Al₃Cu₂Ru (P4/mmm, No. 123) by DFT (r2SCAN) → average Bader volume of Ru 23.4 Å^3, average Bader volume of Cu 17.2 Å^3, average Bader volume of Al 6.9 Å^3
Th11Ru12C18 (I-43m) by DFT (r2SCAN) → average Bader volume of Th 20.3 Å^3, average Bader volume of Ru 16.4 Å^3, average Bader volume of C 11.6 Å^3
C₂₂H₂₀Br₂N₄O₆S₂ (P1̄, No. 2) by r2SCAN+rVV10 → average Bader volume of C 10.7 Å^3, average Bader volume of H 5.3 Å^3, average Bader volume of O 17.7 Å^3, average Bader volume of N 13.2 Å^3, average Bader volume of S 5.5 Å^3, average Bader volume of Br 32.4 Å^3
BaYAl (Cmcm) by r2SCAN+rVV10 → average Bader volume of Ba 49.8 Å^3, average Bader volume of Y 28.7 Å^3, average Bader volume of Al 34.2 Å^3
Cs4PuO5 (I4) by r2SCAN+U → average Bader volume of Cs 35.0 Å^3, average Bader volume of Pu 17.1 Å^3, average Bader volume of O 17.2 Å^3
Cr₄Ti₂Si₃C₃ (C2/c, No. 15) by DFT (r2SCAN) → average Bader volume of Ti 9.2 Å^3, average Bader volume of Cr 9.0 Å^3, average Bader volume of Si 16.5 Å^3, average Bader volume of C 10.1 Å^3
Ti₂CBi (Pmmn, No. 59) by r2SCAN+rVV10 → average Bader volume of Ti 10.7 Å^3, average Bader volume of C 13.3 Å^3, average Bader volume of Bi 35.7 Å^3
InZn₄Se₅ (R3m, No. 160) by r2SCAN+rVV10 → average Bader volume of Zn 14.7 Å^3, average Bader volume of In 26.5 Å^3, average Bader volume of Se 31.4 Å^3
Ti₇Mg₂O₁₅ (P2₁/m, No. 11) by r2SCAN+U → average Bader volume of Mg 4.7 Å^3, average Bader volume of Ti 7.3 Å^3, average Bader volume of O 14.4 Å^3
La2Rh4As3P (P-4m2) by DFT (r2SCAN) → average Bader volume of La 20.4 Å^3, average Bader volume of Rh 18.0 Å^3, average Bader volume of As 17.9 Å^3, average Bader volume of P 16.1 Å^3
Ba3In2Ge4 (C2/m) by DFT (r2SCAN) → average Bader volume of Ba 29.6 Å^3, average Bader volume of In 31.3 Å^3, average Bader volume of Ge 30.7 Å^3
GdSi₂ (P6/mmm, No. 191) by DFT (r2SCAN) → average Bader volume of Gd 17.6 Å^3, average Bader volume of Si 20.2 Å^3
Zn₃AgZr₄ (P4/mmm, No. 123) by DFT (r2SCAN) → average Bader volume of Zr 16.9 Å^3, average Bader volume of Ag 22.9 Å^3, average Bader volume of Zn 20.1 Å^3
RhFe₇N₂ (Fm3̄m, No. 225) by DFT (r2SCAN) → average Bader volume of Fe 10.9 Å^3, average Bader volume of Rh 17.8 Å^3, average Bader volume of N 8.4 Å^3
ZnRa₂Sb₂ (Ibam, No. 72) by r2SCAN+rVV10 → average Bader volume of Ra 35.6 Å^3, average Bader volume of Zn 17.3 Å^3, average Bader volume of Sb 50.6 Å^3
PrVO3 (P21/c) by r2SCAN+U → average Bader volume of Pr 16.4 Å^3, average Bader volume of V 7.6 Å^3, average Bader volume of O 12.1 Å^3